First-principles data

According to r²SCAN, In3Lu (space group Pm-3m) has a unit cell volume (4 atoms) of 94.84 Å³.
At the r²SCAN level, cinnabar-type CdTe (space group P3121) shows a cell volume V of 188.7 Å³ and a number of formula units Z of 3.
According to GGA-PBEsol, Ga5RuY (space group P4/mmm) has a volume of the conventional unit cell of 123.6 Å³, a number of formula units Z of 1 and a volume per atom of 17.66 Å³.
At the PBE+D3 level, Lu3GaO6 (space group R3) shows a cell volume V (hexagonal axes) of 383.1 Å³ and a number of atoms in the cell of 30.
At the PET-OMat-S (machine-learned potential) level, Al4Ga4N7As (space group Pm) shows a unit cell volume of 198.6 Å³ and a number of formula units Z of 1.
According to r²SCAN, Ra2SiO4 (space group C2/m) has a conventional cell volume (Z = 4) of 490.3 Å³.
According to r2SCAN+SOC, Ga4AuAg5Ca2 (space group Immm) has a volume of the unit cell (Z = 2) of 465.3 Å³.
According to PET-OMat-S (machine-learned potential), Sc6In3P2N (space group C2/m) has a cell volume (24 atoms) of 493.3 Å³.